Simulation summary

SmB₆O₈[B(OH)₃](OH)₅ (P1̄)
functional: r²SCAN+rVV10
bulk modulus divided by modulus of rigidity: 1.71
longitudinal acoustic velocity: 5.07 km s⁻¹
vt: 2.90 km s⁻¹
vm: 3.23 km s⁻¹
T_Debye: 463 K
theoretical minimum κL: 1.4 W/m·K

Zr4GaC3 (P63/mmc)
functional: DFT-r2SCAN
remark: metallic, and in good metals electrons carry most of the heat
bulk modulus divided by modulus of rigidity: 1.35
longitudinal acoustic velocity: 7.19 km s⁻¹
vt: 4.39 km s⁻¹
vm: 4.85 km s⁻¹
T_Debye: 584 K
theoretical minimum κL: 1.5 W/m·K